Computed values

HSE06 gives tetragonal BaAgSeF in P4/nmm, #129 a cell volume V of 180.6 Å³, a number of atoms in the cell of 8 and a volume per atom of 22.57 Å³. PBE+D3(BJ) predicts that trigonal Mo2Re2S7Se in P3m1, #156 has a unit-cell volume (12 atoms) of 207.3 Å³ and a volume per atom of 17.28 Å³. revTPSS predicts that cubic MoMg6 in Fm-3m, #225 has a conventional cell volume (Z = 4) of 613.0 Å³ and a volume per atom of 21.89 Å³. r²SCAN gives rhombohedral Cd2HfTiO6 in R3, #146 a volume of the conventional unit cell (hexagonal axes) of 375.4 Å³ and a number of formula units Z of 3. HSE06 predicts that monoclinic Ge5C in P2_1, #4 has a unit cell volume of 204.4 Å³ and a number of formula units Z of 2. PBE+D3(BJ) gives β-Ga2Se3 in Cc a unit cell volume (Z = 4) of 493.5 Å³. r²SCAN predicts that tetragonal SrPb2Cd2S3F4 in P-4m2, #115 has a conventional cell volume (Z = 1) of 244.7 Å³. SevenNet-l3i5 (machine-learned potential) predicts that In5Ga3P3Sb5 in Pm has a volume of the unit cell of 481.9 Å³ and a number of atoms in the cell of 16.